Calculated properties

According to an independent-particle absorption spectrum (r2SCAN+rVV10, shifted to HSE06's gap), TlLuF₆ in P6̄, hexagonal (gap: HSE06, wavelength: 589, thickness: 500) has a computed offset of the absorption edge above E_g of 0.39 eV, a spread in the absorption edge across light polarizations of 0.15 eV, an α at λ = 589 nm of 0.00 per μm, a theoretical maximum solar cell efficiency for a film 500 nm thick of 0.0 %, a RI at 589 nm of 1.66 and a birefringence value (Δn) at λ = 589 nm of 0.027.
According to an independent-particle absorption spectrum (r2SCAN, shifted to HSE06's gap), Zn₃Al₄Zr₃N₁₀ in R3m, rhombohedral (gap: HSE06, wavelength: 589, thickness: 500) has a computed offset of the absorption edge above E_g of 1.02 eV and a birefringence value (Δn) at λ = 589 nm of 0.093.
At the an independent-particle absorption spectrum (r2SCAN+rVV10, shifted to HSE06's gap) level, NaNbTe₂ in P6₃/mmc, hexagonal (gap: HSE06, wavelength: 1064, thickness: 500) shows a computed offset of the absorption edge above E_g of 0.34 eV and a spread in the absorption edge across light polarizations of 0.44 eV.
At the an independent-particle absorption spectrum (r2SCAN+rVV10, shifted to HSE06's gap) level, AgBi2O2I3 in P4/nmm (gap: HSE06, wavelength: 589, thickness: 500) shows a computed offset of the absorption edge above E_g of 1.26 eV, a RI at 589 nm of 2.80 and a birefringence value (Δn) at λ = 589 nm of 0.175.
At the r²SCAN level, LiBiS₂ in I4₁/amd, tetragonal (gap: own, wavelength: 589, thickness: 500) shows a computed offset of the absorption edge above E_g of 0.09 eV and a computed Kane parameter E_p for the transition across the lowest direct bandgap of 3.62 eV.
According to an independent-particle absorption spectrum (r2SCAN, shifted to HSE06's gap), TiSnO4 in P2/c (gap: HSE06, wavelength: 589, thickness: 500) has a computed offset of the absorption edge above E_g of 0.29 eV, a spread in the absorption edge across light polarizations of 0.09 eV, an α at λ = 589 nm of 0.00 per μm, a theoretical maximum solar cell efficiency for a film 500 nm thick of 0.0 %, a RI at 589 nm of 2.23 and a birefringence value (Δn) at λ = 589 nm of 0.064.
According to r2SCAN+U, FeV2SbO8 in Cmmm (gap: own, wavelength: 589, thickness: 500) has a computed offset of the absorption edge above E_g of 0.77 eV, a computed Kane parameter E_p for the transition across the lowest direct bandgap of 0.00 eV, a RI at 589 nm of 3.01 and a birefringence value (Δn) at λ = 589 nm of 0.511.